Calculations on Ba$_{3}$Au$_{3}$As$_{2}$ [Cmcm] with r2SCAN+rVV10 yield a zz component of the As electric-field-gradient tensor in its principal axis system of -15.1 ×10²¹ V/m², an EFG asymmetry parameter η at the As site of 0.32, an abs(C$_{Q}$) for As of 114 MHz and a highest nuclear quadrupole resonance frequency of arsenic of 57.8 MHz.
With r2SCAN+U, we obtain for Fe$_{11}$InO$_{16}$ [Cmcm] a zz component of the In electric-field-gradient tensor in its principal axis system of 3.37 ×10²¹ V/m², an EFG asymmetry parameter η at the In site of 0.24, an abs(C$_{Q}$) for In of 63.0 MHz and a highest nuclear quadrupole resonance frequency of indium of 10.4 MHz.
Calculations on W2Fe3Pt4 [C2/m] with r2SCAN yield a zz component of the W electric-field-gradient tensor in its principal axis system of 6.09 ×10²¹ V/m².
Calculations on Li2Fe3(P2O7)2 [P21/c] with r2SCAN+U yield a zz component of the Li electric-field-gradient tensor in its principal axis system of 0.24 ×10²¹ V/m², an EFG asymmetry parameter η at the Li site of 0.66, an abs(C$_{Q}$) for Li of 0.232 MHz and a highest nuclear quadrupole resonance frequency of lithium of 0.124 MHz.
With r2SCAN+U, we obtain for Ca$_{2}$CrZrO$_{6}$ [P2$_{1}$/c] a zz component of the Ca electric-field-gradient tensor in its principal axis system of -2.06 ×10²¹ V/m², an EFG asymmetry parameter η at the Ca site of 0.26, an abs(C$_{Q}$) for Ca of 2.03 MHz, a highest nuclear quadrupole resonance frequency of calcium of 0.432 MHz, a zz component of the Cr electric-field-gradient tensor in its principal axis system of -8.65 ×10²¹ V/m² and an EFG asymmetry parameter η at the Cr site of 0.05.
Calculations on Cs$_{3}$K$_{3}$PbI$_{8}$ [R$\bar{3}$m] with r2SCAN+rVV10 yield a zz component of the Cs electric-field-gradient tensor in its principal axis system of -5.02 ×10²¹ V/m², an EFG asymmetry parameter η at the Cs site of 0.20, an abs(C$_{Q}$) for Cs of 0.416 MHz, a highest nuclear quadrupole resonance frequency of cesium of 0.089 MHz, a zz component of the K electric-field-gradient tensor in its principal axis system of 0.56 ×10²¹ V/m² and an EFG asymmetry parameter η at the K site of 0.35.
Calculations on Ba$_{2}$SmInS$_{5}$ [Cmc2$_{1}$] with r2SCAN+rVV10 yield a zz component of the In electric-field-gradient tensor in its principal axis system of 11.7 ×10²¹ V/m², an EFG asymmetry parameter η at the In site of 0.74, an abs(C$_{Q}$) for In of 218 MHz and a highest nuclear quadrupole resonance frequency of indium of 34.7 MHz.
With r2SCAN+U, we obtain for ScCrTeO$_{6}$ [P$\bar{3}$1c] a zz component of the Sc electric-field-gradient tensor in its principal axis system of -0.48 ×10²¹ V/m², an EFG asymmetry parameter η at the Sc site of 0.01, an abs(C$_{Q}$) for Sc of 2.57 MHz, a highest nuclear quadrupole resonance frequency of scandium of 0.550 MHz, a zz component of the Cr electric-field-gradient tensor in its principal axis system of 0.78 ×10²¹ V/m² and an EFG asymmetry parameter η at the Cr site of 0.01.
Calculations on SrAg$_{2}$Au [Cmcm] with r2SCAN yield a zz component of the Sr electric-field-gradient tensor in its principal axis system of 3.92 ×10²¹ V/m², an EFG asymmetry parameter η at the Sr site of 0.04, an abs(C$_{Q}$) for Sr of 28.9 MHz, a highest nuclear quadrupole resonance frequency of strontium of 4.81 MHz, a zz component of the Ag electric-field-gradient tensor in its principal axis system of 2.23 ×10²¹ V/m² and an EFG asymmetry parameter η at the Ag site of 0.37.
Calculations on Na$_{2}$CdTiF$_{8}$ [Cmmm] with r2SCAN yield a zz component of the Na electric-field-gradient tensor in its principal axis system of -0.50 ×10²¹ V/m², an EFG asymmetry parameter η at the Na site of 0.80, an abs(C$_{Q}$) for Na of 1.26 MHz, a highest nuclear quadrupole resonance frequency of sodium of 0.691 MHz, a zz component of the Cd electric-field-gradient tensor in its principal axis system of -22.5 ×10²¹ V/m² and an EFG asymmetry parameter η at the Cd site of 0.51.
With r2SCAN, we obtain for Sc$_{2}$MgNbC [P4/mmm] a zz component of the Sc electric-field-gradient tensor in its principal axis system of -8.22 ×10²¹ V/m², an EFG asymmetry parameter η at the Sc site of 0.40, an abs(C$_{Q}$) for Sc of 43.7 MHz, a highest nuclear quadrupole resonance frequency of scandium of 9.21 MHz, a zz component of the Mg electric-field-gradient tensor in its principal axis system of -0.09 ×10²¹ V/m² and an EFG asymmetry parameter η at the Mg site of 0.00.
With r2SCAN+rVV10, we obtain for ScTe5 [Cmcm] a zz component of the Sc electric-field-gradient tensor in its principal axis system of -0.80 ×10²¹ V/m², an EFG asymmetry parameter η at the Sc site of 0.97, an abs(C$_{Q}$) for Sc of 4.24 MHz and a highest nuclear quadrupole resonance frequency of scandium of 0.818 MHz.
With r2SCAN, we obtain for K2AcNpO6 [P21/c] a zz component of the Np electric-field-gradient tensor in its principal axis system of 2.48 ×10²¹ V/m² and an EFG asymmetry parameter η at the Np site of 0.90.
Calculations on TlLa(SO$_{4}$)$_{2}$ [R$\bar{3}$m] with r2SCAN yield a zz component of the Tl electric-field-gradient tensor in its principal axis system of 2.62 ×10²¹ V/m², an EFG asymmetry parameter η at the Tl site of 0.00, a zz component of the La electric-field-gradient tensor in its principal axis system of -24.4 ×10²¹ V/m², an EFG asymmetry parameter η at the La site of 0.00, an abs(C$_{Q}$) for La of 121 MHz and a highest nuclear quadrupole resonance frequency of lanthanum of 26.0 MHz.
With r2SCAN, we obtain for RhSbTe [P2$_{1}$/c] a zz component of the Rh electric-field-gradient tensor in its principal axis system of -2.01 ×10²¹ V/m², an EFG asymmetry parameter η at the Rh site of 0.63, a zz component of the Sb electric-field-gradient tensor in its principal axis system of 30.0 ×10²¹ V/m², an EFG asymmetry parameter η at the Sb site of 0.06, an abs(C$_{Q}$) for Sb of 394 MHz and a highest nuclear quadrupole resonance frequency of antimony of 118 MHz.
With r2SCAN, we obtain for YScW$_{2}$N$_{6}$ [C2/c] a zz component of the Y electric-field-gradient tensor in its principal axis system of -6.50 ×10²¹ V/m², an EFG asymmetry parameter η at the Y site of 0.80, a zz component of the Sc electric-field-gradient tensor in its principal axis system of 2.30 ×10²¹ V/m², an EFG asymmetry parameter η at the Sc site of 0.17, an abs(C$_{Q}$) for Sc of 12.2 MHz and a highest nuclear quadrupole resonance frequency of scandium of 2.61 MHz.